yttrium platinum telluride Y2PtTe (#166)
functional: r2SCAN+rVV10
width of hyperbolic range: 0.00 eV
mean interband ε2 from 800 to 2500 nm: 20

intermetallic Th2Zn (#140)
functional: r²SCAN
quadrupole coupling size (Zn): 7.07 MHz
highest NQR line (Zn): 2.12 MHz

intermetallic Pd5InBi2 (#139)
functional: r²SCAN
calculated band gap: 0.00 eV

Lu(OH)2Cl (#11), at a temperature of 300 K
functional: r2SCAN+rVV10
frequency below which heat is carried in 100 nm grains (50%): 73 cm-1

intermetallic FePd3Au2 (#65)
functional: r2SCAN + SOC
magnetic anisotropy constant: 0.47 MJ/m³
magnetic anisotropy energy: 0.27 meV per magnetic atom
magnetic hardness parameter: 1.45
bound on the energy product: 57 kJ/m³
spin magnetisation: 0.53 T

Yb4SiSe3 (#13)
functional: HSE
remark: doubtful: it includes the strain energy of another functional's geometry
formation energy: -1.50 eV/atom

NaTl2TaS4 (Pmn21)
functional: r2SCAN+rVV10
exfoliation energy: 17.5 meV/Å²
exfoliation energy: 55 meV/atom
exfoliation energy from a better stacking: 22.6 meV/Å²

intermetallic Co2Rh4Be3Al2 (#139)
functional: GGA-PBEsol
calculated band gap: 0.00 eV

Cs3InBi2 (Ibam)
functional: r2SCAN+rVV10
quadrupole coupling size (Bi): 629 MHz
highest NQR line (Bi): 105 MHz

InGaS3 (P61)
functional: r²SCAN
highest phonon frequency: 392 cm-1
highest longitudinal phonon frequency at gamma: 392 cm-1
mean phonon frequency: 211 cm-1
Debye temperature of the mean phonon frequency: 404 K
widest phonon gap: 11 cm-1
zero point energy: 39.2 meV/atom

ordered BaMg0.25Zn0.75 (#123)
functional: r²SCAN
interband ε2 (3 eV): 4.7
interband ε2 (5 eV): 2.2

intermetallic Mg3Ag (#194)
functional: r²SCAN
plasma frequency: 7.01 eV
rms Fermi velocity: 11.2 ×10⁵ m/s
resistivity times mean free path: 11.7 ×10⁻¹⁶ Ω m²
lowest plasma frequency: 6.99 eV
highest plasma frequency: 7.06 eV
resistivity times mean free path along best axis: 11.5 ×10⁻¹⁶ Ω m²

Y3Zr2N4 (C2/m)
functional: r²SCAN
bulk modulus: 160 GPa

ordered Mg0.5Cd0.5O (#8), at a temperature of 300 K
functional: r²SCAN
median free path (heat carriers): 60 nm
median speed (heat carriers): 2.9 km/s
median lifetime (heat carriers): 24 ps

amorphous Ta0.8La0.2O2.3/4H-SiC interface
functional: dielectric-dependent PBE0
remark: a learned potential made the glass
calculated insulator gap: 5.689 eV

scandium indium gallium nitride Sc2InGaN4 (#65)
functional: r²SCAN
formation energy: -1.07 eV/atom

cesium thallium aluminum fluoride CsTl2AlF6 (#166)
functional: r²SCAN
distance to the next valence band: 0.04 eV

P-6m2 MoP(10-11) on R-3m KBiS2(10-14)
functional: r2SCAN+rVV10
remark: this method failed a lab check: work of separation
work of separation: 1.43 J/m²

intermetallic CeMgSn (#62)
functional: r²SCAN
electrons per atom (filled shells, Sn 5p): 3.6
band centre from the Fermi level (filled shells, Sn 5p): -2.32 eV

SrCrF4 (I4/mcm), at 600 K
functional: r2SCAN+U
lattice thermal conductivity within one 100 nm grain (a): 1.6 W/(m K)
lattice thermal conductivity within one 100 nm grain (b): 1.6 W/(m K)
lattice thermal conductivity within one 100 nm grain (c): 1.8 W/(m K)

calcium nickel platinum silicide Ca2NiPt4Si3 (#115)
functional: HSE
calculated band gap: 0.00 eV

intermetallic Ti4PdCu (#123)
functional: r²SCAN
shear modulus: 58.4 GPa
Young's modulus: 154 GPa
Poisson ratio: 0.32
density: 6.41 g/cm³
hydrostatic bulk modulus: 143 GPa
universal anisotropy index: 1.2

amorphous Si78La22 oxynitride with 47% N
functional: r2SCAN+rVV10
remark: a learned potential made the glass
electronic dielectric constant: 3.54
static dielectric constant: 10.9

intermetallic LaY9In2 (#123)
functional: r²SCAN
calculated band gap: 0.00 eV